crystal & space group & case & functional & remark & result & expt. \\
\hline
RuIrF6 & P312 & - & r2SCAN & - & distance to the convex hull 34 meV atom⁻¹; energy of cohesion 4.02 eV per atom; ρ 7.15 g/cc; ΔEf with SOC -1.700 eV per atom & - \\
Ba2ScPd4Sb3 & P-4m2 & - & r2SCAN & - & per-atom electron population of the occupied Ba(5p) states 6.0; mean energy of the filled barium 5p states measured from the Fermi level -13.51 eV; per-atom electron population of the occupied Sc(3d) states 1.7; mean energy of the filled scandium 3d states measured from the Fermi level -2.26 eV; per-atom electron population of the occupied Pd(4d) states 9.4; mean energy of the filled palladium 4d states measured from the Fermi level -3.28 eV & - \\
LiSb3O4Br2 & Amm2 & +1% biaxial strain in the (100) plane & HSE06 & - & calculated energy band gap 2.6 eV & - \\
C15H13NO4 & P-1 & - & r2SCAN+rVV10 & - & effective mass of electrons at an angle of 8° to the normal of the (100) plane 1.9 m₀; electron m* at 8° relative to [011] 21 m₀ & - \\
a-AlHfSiON (29 at.% Al, 9.1 at.% Hf, 3.3 at.% Si, 38.6 at.% O and 19.9 at.% N) & - & - & r2SCAN+rVV10 & a learned potential made the glass & constant-volume specific heat (harmonic approximation, 100 K) 0.152 J/(g K); constant-volume specific heat (harmonic approximation, 150 K) 0.255 J/(g K); constant-volume specific heat (harmonic approximation, 200 K) 0.346 J/(g K); constant-volume specific heat (harmonic approximation, 250 K) 0.422 J/(g K); constant-volume specific heat (harmonic approximation, 300 K) 0.481 J/(g K); constant-volume specific heat (harmonic approximation, 400 K) 0.563 J/(g K) & - \\
Ba2ErRuO6 & Fm-3m & - & r2SCAN and HSE06 & - & electronic part of the relative permittivity (εel) 5.03; ε_ion 19.7; refractive index n 2.24; optical birefringence 0.000; sub-bandgap reflectance 0.147; clamped-ion polarisability 19.6 Å³ per formula unit & - \\
SrPd2InGe & P4/nmm & - & r2SCAN & - & real dielectric function ε1(633 nm) -12; imaginary relative permittivity (2nk) at 633 nm 9.4 & - \\
SrRh2B2 & Fddd & - & r2SCAN+SOC & The undoped crystal's own electrons and holes change the coefficient by 10 μV/K or more up to 10²¹ per cm³ at 300 K, up to 10²¹ at 600 K and up to 10²¹ at 900 K, and the second set's often at heavier doping and lower temperature too. Those values hang on the overlap, and on giving electrons and holes the same relaxation time. r2SCAN can close a real gap. HSE06 gives these bands no gap & Seebeck coefficient α at 300 K without doping 13 μV/K; Seebeck coefficient α at 600 K without doping 21 μV/K; Seebeck coefficient α at 900 K without doping 21 μV/K & - \\
VRhGe & Pnma & - & r2SCAN+SOC & - & orbital magnetic moment of vanadium with spins along the a axis -0.014 μ_B & - \\
AgAu & P4/nmm & periodic 4/4 multilayer & MACE-MPA-0 (machine-learned potential) & - & mean atomic volume 18 Å³ per atom & - \\
beta-RbNdMo2O8 & - & - & r2SCAN & - & energy separation ΔE to the next valence band 0.00 eV & - \\
spinel nickel orthogermanate & - & transition: Néel & HSE06 fit to orders & - & Curie-Weiss temperature from HSE06 energy mapping 13 K & Curie-Weiss temperature -6 K (cubic) \\